DFT results

Compound  Symmetry  Method  Remark  Result
orthorhombic GaAlNP  Pmm2, no. 25  r²SCAN  -  conventional cell volume (Z = 1) 60.50 Å³; volume per atom 15.12 Å³
LaBiO2Te  I4mm  r²SCAN  -  conventional cell volume 213.2 Å³; number of formula units Z 2; volume per atom 21.32 Å³
orthorhombic Pd6AgAl2  Fmmm, no. 69  MACE-MPA-0 (machine-learned potential)  -  conventional cell volume (Z = 4) 549.5 Å³
orthorhombic CsZn2AlTe4  C222_1, no. 20  HSE06+D3  -  conventional cell volume 997.1 Å³; number of formula units Z 4
LaCuSO  R3m  SOGGA11-X  -  conventional cell volume (hexagonal axes) 279.5 Å³; number of formula units Z 3; volume per atom 23.29 Å³
orthorhombic OsSbS  Pbca, no. 61  r2SCAN+rVV10  -  conventional cell volume 437.3 Å³; number of formula units Z 8
Ta3Si  Pnma  r²SCAN  -  conventional cell volume (Z = 4) 269.6 Å³; volume per atom 16.85 Å³
α-SnS  -  AM05  -  conventional cell volume (8 atoms) 190.4 Å³; volume per atom 23.80 Å³
monoclinic Ba3Fe2Ge4O14  C2, no. 5  r2SCAN+U  -  conventional cell volume (Z = 2) 666.5 Å³
Fe3Co4Ni  Amm2  PET-OMat-S (machine-learned potential)  -  conventional cell volume 171.7 Å³; number of formula units Z 2
hcp Ag  -  GGA-PBEsol  -  conventional cell volume (2 atoms) 33.30 Å³; volume per atom 16.65 Å³
monoclinic Mg6Al2ScGaO12  Pm, no. 6  MACE-MPA-0 (machine-learned potential)  -  conventional cell volume 254.7 Å³; number of atoms in the cell 22; volume per atom 11.58 Å³
tetragonal Mg2Sc2Cu  I4/mmm, no. 139  GGA-PBEsol  doubtful: it relaxed to a cell whose proportions differ from the given one's by over 8%  conventional cell volume 203.0 Å³; number of formula units Z 2; volume per atom 20.30 Å³
Ba2ScOsO6  Fm-3m  r²SCAN  -  conventional cell volume (Z = 4) 542.8 Å³; volume per atom 13.57 Å³
SmGa3Al  I-4m2  r²SCAN  -  conventional cell volume (Z = 2) 193.5 Å³
Ag3SbCl6  C2/m  r²SCAN  -  conventional cell volume 1042 Å³; number of atoms in the cell 40
orthorhombic Sc3Mg4Al  Immm, no. 71  r²SCAN  -  conventional cell volume 351.5 Å³; number of formula units Z 2; volume per atom 21.97 Å³
HoSI  Pmmn  MACE-MPA-0+D3(BJ) (machine-learned potential)  doubtful: it relaxed to a cell whose proportions differ from the given one's by over 8%  conventional cell volume (6 atoms) 203.2 Å³
Cr3Si-type Nb3Al  -  vdW-DF2  -  conventional cell volume 147.8 Å³; number of atoms in the cell 8
tetragonal Y3Zn2In  P4/mmm, no. 123  r²SCAN  -  conventional cell volume 143.5 Å³; number of formula units Z 1
hexagonal Y2MnIr3  P6_3/mmc, no. 194  r²SCAN  -  conventional cell volume (Z = 2) 213.5 Å³
HfSe2  R-3m  rev-vdW-DF2  -  conventional cell volume (hexagonal axes, Z = 3) 230.1 Å³
monoclinic NbPtSe4  P2/m, no. 10  PBE+D3(BJ)  -  conventional cell volume 128.3 Å³; number of formula units Z 1; volume per atom 21.38 Å³
tetragonal LiRh2Si2  I4/mmm, no. 139  r²SCAN  -  conventional cell volume 154.5 Å³; number of formula units Z 2